Formula, Space group, Theory, Result
bixbyite Gd₂O₃, -, DFT-r2SCAN, average QTAIM atomic volume of Gd 15.3 Å3; average QTAIM atomic volume of O 16.0 Å3
orthorhombic La₂MgZnTe₅, Cmc2₁, DFT-HSE06, calculated minimum direct band gap 1.57 eV; calculated energy gap including spin-orbit interaction 1.13 eV; calculated minimum direct band gap with spin-orbit coupling 1.30 eV
sarcopside-type Co3(PO4)2, P21/c, r2SCAN+U, absolute difference between majority- and minority-spin VBM energies 0.07 eV; opposite-spin CBM relative to the overall CBM 0.18 eV
Na2In3GaBr6, C2/m, r2SCAN+rVV10, In 5s orbital occupancy per atom 1.9; occupied In 5s band center relative to the valence band maximum -2.98 eV; In 5p orbital occupancy per atom 0.9; Ga 4s orbital occupancy per atom 1.9; occupied Ga 4s band center relative to the valence band maximum -3.66 eV; Ga 4p orbital occupancy per atom 0.9